Formula, Symmetry, Functional, Result
Zr₄IrGa, P4/mcc, r2SCAN meta-GGA, nearest neighbours (Zr–Ir) 2.80 Å; nearest neighbours (Ga–Ga) 2.81 Å
Y5In4Ga, P4/mmm, r2SCAN meta-GGA, nearest neighbours (Y–Ga) 3.12 Å; nearest neighbours (Y–In) 3.24 Å
K₂BePo₂, Ibam, r²SCAN+rVV10, nearest neighbours (Be–Po) 2.60 Å; nearest neighbours (K–Be) 3.49 Å
K₂NdAcTe₄, P2/m, r²SCAN+rVV10, nearest neighbours (Nd–Te) 3.20 Å; nearest neighbours (Ac–Te) 3.31 Å; nearest neighbours (K–Te) 3.48 Å
ZnNiSiO₄, Cmcm, r²SCAN+U, nearest neighbours (Si–O) 1.62 Å; nearest neighbours (Zn–O) 1.90 Å; nearest neighbours (Ni–O) 2.04 Å
Y₂ScMg, Cmmm, r2SCAN meta-GGA, nearest neighbours (Y–Mg) 3.34 Å; nearest neighbours (Y–Sc) 3.34 Å
Rh₄PtZn₂Sn, P4/mmm, r2SCAN meta-GGA, nearest neighbours (Rh–Pt) 2.65 Å; nearest neighbours (Rh–Zn) 2.65 Å; nearest neighbours (Rh–Sn) 2.68 Å
Pa₂SeCl₈, C2/m, r²SCAN+rVV10, nearest neighbours (Pa–Cl) 2.48 Å; nearest neighbours (Pa–Se) 2.69 Å
K₆HgSe₄, P6₃mc, r²SCAN+rVV10, nearest neighbours (Hg–Se) 2.71 Å; nearest neighbours (K–Se) 3.18 Å
Tl₄PoCl₂, I4̄2d, r²SCAN+rVV10, nearest neighbours (Tl–Cl) 3.14 Å; nearest neighbours (Tl–Po) 3.30 Å
V₄GaSiC₂, P6̄m2, r2SCAN meta-GGA, nearest neighbours (V–C) 2.01 Å; nearest neighbours (V–Si) 2.53 Å; nearest neighbours (V–Ga) 2.68 Å
Y₂TiRuSi₂, P4̄m2, r2SCAN meta-GGA, nearest neighbours (Ru–Si) 2.57 Å; nearest neighbours (Ti–Si) 2.57 Å; nearest neighbours (Y–Si) 2.94 Å
Ti₈Bi₂Te, C2/m, r2SCAN meta-GGA, nearest neighbours (Ti–Ti) 2.72 Å; nearest neighbours (Ti–Te) 2.78 Å; nearest neighbours (Ti–Bi) 2.87 Å
Ca₂YMg₃, P4/mmm, r2SCAN meta-GGA, nearest neighbours (Y–Mg) 3.32 Å; nearest neighbours (Ca–Mg) 3.43 Å
NbVMoRu, P4mm, r2SCAN meta-GGA, nearest neighbours (V–Mo) 2.63 Å; nearest neighbours (V–Ru) 2.69 Å; nearest neighbours (Nb–Ru) 2.72 Å
TbCuSb₂, P4/nmm, r2SCAN meta-GGA, nearest neighbours (Cu–Sb) 2.65 Å; nearest neighbours (Sb–Sb) 3.01 Å; nearest neighbours (Tb–Sb) 3.16 Å
Cd₃MnCl₈, R3̄m, r²SCAN+U+rVV10, nearest neighbours (Mn–Cl) 2.56 Å; nearest neighbours (Cd–Cl) 2.62 Å
CsHoZnSe₃, Cmcm, r²SCAN+rVV10, nearest neighbours (Zn–Se) 2.42 Å; nearest neighbours (Ho–Se) 2.84 Å; nearest neighbours (Cs–Se) 3.60 Å
As₂Se₂S, C2/m, r²SCAN+rVV10, nearest neighbours (As–S) 2.31 Å; nearest neighbours (As–Se) 2.44 Å
AgSb₂TeSe₃, R3̄m, r²SCAN+rVV10, nearest neighbours (Ag–Se) 2.56 Å; nearest neighbours (Ag–Te) 2.80 Å; nearest neighbours (Sb–Se) 2.82 Å
C₂H₃O₃PPb, R3̄, r²SCAN+rVV10, nearest neighbours (H–C) 1.08 Å; nearest neighbours (P–O) 1.53 Å; nearest neighbours (Pb–O) 2.27 Å
Rb₂PbHfTe₄, P2/m, r²SCAN+rVV10, nearest neighbours (Hf–Te) 2.89 Å; nearest neighbours (Pb–Te) 3.20 Å; nearest neighbours (Rb–Te) 3.51 Å
RbVCl₂F, P4/mmm, r²SCAN+U, nearest neighbours (V–F) 2.07 Å; nearest neighbours (V–Cl) 2.56 Å; nearest neighbours (Rb–Cl) 3.29 Å
Ba₄AgN, P2₁/c, r2SCAN meta-GGA, nearest neighbours (Ba–N) 2.48 Å; nearest neighbours (Ag–Ag) 2.92 Å